Nb4TaBa2O9 (P4/mmm)
functional: r2SCAN meta-GGA
unit cell volume (Z = 1): 213.9 Å³
volume per atom: 13.37 Å³